SevenNet-l3i5 (machine-learned potential) predicts that W3RuIr2 (No. 123) has a volume of the unit cell of 90.84 Å³ and a number of formula units Z of 1. PBEsol gives MnNi6 (No. 12) a unit cell volume of 148.0 Å³ and a number of formula units Z of 2. PBE+D3(BJ) predicts that InB3N3P (No. 25) has a cell volume of 101.4 Å³, a number of formula units Z of 1 and a volume per atom of 12.68 Å³. PBEsol predicts that Mo5Ir (No. 65) has a cell volume (Z = 2) of 182.3 Å³ and a volume per atom of 15.19 Å³. r2SCAN gives Mn3Co4Ga (No. 139) a unit cell volume (Z = 2) of 187.4 Å³ and a volume per atom of 11.71 Å³. PBE predicts that BaFeO2F (No. 123) has a volume of the conventional unit cell (5 atoms) of 66.75 Å³ and a volume per atom of 13.35 Å³. r2SCANh predicts that alpha-PbO2-type germanium(IV) oxide (No. 60) has a cell volume of 108.2 Å³ and a number of atoms in the cell of 12. r2SCAN gives Fe2In2O5(OH)2 (P-3m1) a volume of the conventional unit cell of 146.8 Å³ and a number of atoms in the cell of 13. r2SCAN gives Eu2(SO4)F2 (C2) a volume of the conventional unit cell (Z = 2) of 266.2 Å³. rVV10 predicts that C10H8Cl2F2N2Pt (No. 2) has a conventional cell volume of 290.6 Å³, a number of formula units Z of 1 and a volume per atom of 11.62 Å³. r2SCAN predicts that La4Tl3 (No. 139) has a unit cell volume (Z = 2) of 458.2 Å³. r2SCAN+rVV10 gives Tl6Cd2Br3Cl7 (No. 6) a unit-cell volume of 513.4 Å³ and a number of atoms in the cell of 18. PBEsol gives SiGe3 (No. 187) a conventional cell volume of 177.3 Å³ and a number of formula units Z of 2. r2SCAN predicts that Mn3GeN (No. 140) has a unit-cell volume of 250.8 Å³ and a number of atoms in the cell of 20. r2SCAN predicts that KVMoO6 (No. 9) has a unit cell volume of 531.7 Å³ and a number of formula units Z of 4. r2SCAN+D3 predicts that rock-salt lead monoselenide has a unit-cell volume (Z = 4) of 231.5 Å³ and a volume per atom of 28.94 Å³. r2SCAN gives SrMg5P4 (No. 164) a unit cell volume of 212.0 Å³ and a number of formula units Z of 1. r2SCAN gives Cu2SnBi (No. 187) a volume of the conventional unit cell (4 atoms) of 80.38 Å³. PET-OMat-S+D3(BJ) (machine-learned potential) gives gallium monosulfide (No. 166) a conventional cell volume (hexagonal axes, 12 atoms) of 257.8 Å³. PBEsol predicts that AlIrZn2 (No. 119) has a unit cell volume of 108.9 Å³ and a number of atoms in the cell of 8. HSE06 predicts that Cu4AlGaS6 (No. 8) has a unit cell volume of 443.2 Å³, a number of atoms in the cell of 24 and a volume per atom of 18.47 Å³. r2SCAN predicts that Ba2NbS2Se2 (No. 139) has a unit cell volume (Z = 2) of 385.0 Å³. r2SCAN+rVV10 predicts that BaAl2TeI6 (No. 9) has a unit cell volume of 1692 Å³ and a number of atoms in the cell of 40. MS0 gives Ba3Lu2Se6 (No. 139) a unit cell volume of 729.3 Å³ and a number of formula units Z of 2.